Computed values

Compound, Symmetry, System, Functional, Surface electron affinity χ [eV]
trigonal Ge3 N4 (0001) surface, P31c, "terminated by 3 N over 3 Ge, from the bulk band edges", r²SCAN, 4.0